{"formula": "ZnPb₂Sn₂Te₅", "sg": "Cm, No. 8", "xc": "PBEsol", "unit cell volume (20 atoms) [Å³]": 639.7, "volume per atom [Å³]": 31.99}
{"formula": "NaLiAlSb", "sg": "F4̄3m, No. 216", "xc": "HSE06", "unit cell volume (16 atoms) [Å³]": 352.2}
{"formula": "Ti₃ZnN", "sg": "Pm3̄m, No. 221", "xc": "r2SCAN", "unit cell volume [Å³]": 68.20, "number of atoms in the cell": 5}
{"formula": "RbAgCdSe₂", "sg": "I4̄m2, No. 119", "xc": "r2SCAN", "unit cell volume [Å³]": 277.1, "number of atoms in the cell": 10}
{"formula": "SrLaPt₈B₂", "sg": "P6/mmm, No. 191", "xc": "r2SCAN", "unit cell volume (12 atoms) [Å³]": 199.7}
{"formula": "Ba2PbGeO6", "sg": "P21", "xc": "MACE-MPA-0 (machine-learned potential)", "unit cell volume [Å³]": 387.5, "number of atoms in the cell": 20}
{"formula": "3R-MoTe₂", "xc": "LDA", "unit cell volume (hexagonal axes, 9 atoms) [Å³]": 217.9}
{"formula": "VCo2Cu", "sg": "Fm-3m", "xc": "r2SCAN", "unit cell volume [Å³]": 182.4, "number of atoms in the cell": 16}
{"formula": "CoAuIn", "sg": "Imma, No. 74", "xc": "PET-OMat-S (machine-learned potential)", "unit cell volume (Z = 4) [Å³]": 226.0}
{"formula": "K5NpS6", "sg": "C2/m", "xc": "r²SCAN+rVV10", "unit cell volume [Å³]": 681.1, "number of atoms in the cell": 24}
{"formula": "SrGa₂O₄", "sg": "C2, No. 5", "xc": "r2SCAN", "unit cell volume [Å³]": 407.7, "number of atoms in the cell": 28}
{"formula": "Cu₂ScN₂I", "sg": "I4̄m2, No. 119", "xc": "PBE", "unit cell volume (Z = 2) [Å³]": 176.5, "volume per atom [Å³]": 14.71}
{"formula": "BaPtZnIn", "sg": "R3m", "xc": "LDA", "unit cell volume (hexagonal axes) [Å³]": 299.7, "number of atoms in the cell": 12, "volume per atom [Å³]": 24.97}
{"formula": "MgCdS2", "sg": "Pmc21", "xc": "HSE06", "unit cell volume [Å³]": 192.2, "number of atoms in the cell": 8, "volume per atom [Å³]": 24.03}
{"formula": "Sr2Pt5O12", "sg": "P-1", "xc": "r²SCAN+rVV10", "unit cell volume [Å³]": 272.1, "number of formula units Z": 1, "volume per atom [Å³]": 14.32}
{"formula": "PbSe", "sg": "P63mc", "xc": "r²SCAN+rVV10", "unit cell volume (8 atoms) [Å³]": 255.9}